DFT results

| compound | symmetry | case | theory | remark | result |
|---|---|---|---|---|---|
| In2CN2O2 | P63/mmc | - | DFT (PBEsol) | - | total (electronic + ionic) dielectric constant 19 |
| Zr$_2$Ti$_2$C$_3$ | C2/m, #12 | - | r2SCAN meta-GGA | - | shear modulus 140 GPa; Young's modulus E 336 GPa |
| ordered CuIn$_{0.5}$Al$_{0.5}$S$_2$ | I$\bar{4}$, #82 | (100) face | r2SCAN meta-GGA | - | surface energy per unit area 1.1 J m-2 |
| La$_3$Pd$_2$Sb$_4$ | C2/m, #12 | - | r²SCAN+rVV10 | - | average QTAIM atomic volume of La 23.8 Å3; average QTAIM atomic volume of Pd 20.7 Å3; average QTAIM atomic volume of Sb 32.0 Å3 |
| AlPSe3S | P1 | at 600 K | r²SCAN+rVV10 | - | third- to second-order force ratio F$_3$/F$_2$ in percent at classical thermal displacements 23; percentage contribution of four-phonon processes to the scattering of heat-carrying phonons 18; Wigner coherence term as a percentage of total κ$_L$ 4 |
| CaRh2O4 | Pnma | electrons | HSE06 + SOC | - | maximum power factor per unit relaxation time (PF/τ) for Seebeck magnitudes ≥ 100 μV/K at 300 K 4.0 ×10¹⁰ W/(m K² s) |
| LaMg$_6$In$_6$ | Immm, #71 | - | r2SCAN meta-GGA | - | magnetization M 0.0 μ_B/atom |
| Lu3AlO6 | R-3 | - | HSE06 hybrid DFT | - | calculated VBM–CBM gap 6.1 eV |
| Rh$_2$AuAl$_3$ | P4/mmm, #123 | - | r2SCAN meta-GGA | - | bulk modulus B$_0$ 184 GPa |
| Cu3VTe3S | R3m | holes | HSE06 + SOC | - | S at carrier concentration 1e+18 cm⁻³ and T = 900 K 491 uV/K; S at carrier concentration 1e+19 cm⁻³ and T = 900 K 346 uV/K; S at carrier concentration 1e+20 cm⁻³ and T = 900 K 177 uV/K; S at carrier concentration 1e+21 cm⁻³ and T = 900 K 97 uV/K |
| Rb$_5$AuBr$_4$ | I4/mmm, #139 | - | HSE06 hybrid DFT | - | calculated direct band gap 3.44 eV; calculated band-gap energy (incl. SOC) 3.39 eV; calculated minimum vertical band gap in the presence of SOC 3.39 eV |
| BiCd2HfO6 | R3 | - | r2SCAN meta-GGA | - | calculated VBM–CBM gap 0.0 eV |
| Ta$_4$MnRu$_3$ | Pmmm, #47 | - | r2SCAN meta-GGA | - | D(E$_F$) with spin-orbit interaction 0.82 per eV per atom; E$_{coh}$ (SOC) 6.75 eV/atom |
| Co5PdAl6 | Cmmm | +0.5% uniaxial strain along [010] | PET-OMat-S (machine-learned potential) | - | strain-induced change in total energy 0.142 meV atom⁻¹; axial stress under uniaxial loading (tensile positive) 0.775 GPa |
| PdAuAgIn | I-4m2 | -3.6% biaxial strain in the (100) plane, other dimensions held | TM | - | N(E) within ~0.2 eV of E$_F$ 0.357 states/eV per atom; average electron speed at the Fermi level 9.559 10⁵ m/s; strain-induced change in total energy 48.67 meV atom⁻¹; average in-plane stress (tensile positive) -14.14 GPa |
| MgPd2Ga | Cmcm | - | r2SCAN meta-GGA | - | reflectivity at 450 nm 36 %; reflectivity at 550 nm 53 %; reflectivity at 633 nm 73 %; reflectivity at 650 nm 76 % |
| Tl3Zn2VF9 | P-3m1 | - | r²SCAN+U | - | number of 6s electrons per thallium atom in filled states 1.9; occupied Tl 6s band center relative to the valence band maximum -4.49 eV; number of 6p electrons per thallium atom in filled states 0.5; occupied Tl 6p band center relative to the valence band maximum -6.10 eV; number of 3d electrons per zinc atom in filled states 10; occupied Zn 3d band center relative to the valence band maximum -6.52 eV |
| LaAg$_2$O$_4$ | I4$_1$/a, #88 | - | r2SCAN meta-GGA | - | EFG V$_{zz}$ (La) 2.23 ×10²¹ V/m²; EFG asymmetry parameter η at the La site 0.64; La quadrupolar coupling magnitude 11.1 MHz; highest nuclear quadrupole resonance frequency of lanthanum 2.28 MHz; EFG V$_{zz}$ (Ag) 5.85 ×10²¹ V/m²; EFG asymmetry parameter η at the Ag site 0.83 |
| MnAl$_2$Sb$_2$(PO$_4$)$_6$ | R$\bar{3}$, #148 | - | r²SCAN+U | - | hole effective mass in the ab plane 7.5 m₀; effective mass of holes in the c direction 5.3 m₀ |
| Ta$_2$CoB$_2$ | Immm, #71 | - | r2SCAN meta-GGA | - | Ta 5d partial density of states at the Fermi level per eV per Ta atom 0.41; Co 3d partial density of states at the Fermi level per eV per Co atom 0.86; B 2p partial density of states at the Fermi level per eV per B atom 0.087 |
| MgPd$_8$P$_2$ | C2/m, #12 | - | r2SCAN meta-GGA | - | density of states at the Fermi level 0.32 per eV per atom |
| Y$_3$InO$_6$ | R$\bar{3}$, #148 | point defect $\mathrm{Mg_{In}}$, position 3a, x/a = 0, y/b = 0, z/c = 0 | DD-RSH-CAM | - | charge-state transition level (+/−) referenced to the VBM 1.84 eV; charge-state transition level (+/−) under the CBM 4.74 eV |
| shandite Co$_3$In$_2$S$_2$ | - | - | r2SCAN meta-GGA | may be too low, without LO-TO splitting | largest phonon frequency in the Brillouin zone 418 1/cm |
| Rh$_8$Zn$_5$B$_4$ | Cmmm, #65 | p-type carriers | r²SCAN + SOC | The undoped crystal's own electrons and holes change the coefficient by 10 μV/K or more up to 10²¹ per cm³ at 300 K, up to 10²¹ at 600 K and up to 10²¹ at 900 K, and the second set's often at heavier doping and lower temperature too. Those values hang on the overlap, and on giving electrons and holes the same relaxation time. r2SCAN can close a real gap | S at carrier concentration 1e+18 cm⁻³ and T = 300 K 3 uV/K; S at carrier concentration 1e+19 cm⁻³ and T = 300 K 3 uV/K; S at carrier concentration 1e+20 cm⁻³ and T = 300 K 3 uV/K; S at carrier concentration 1e+21 cm⁻³ and T = 300 K 2 uV/K |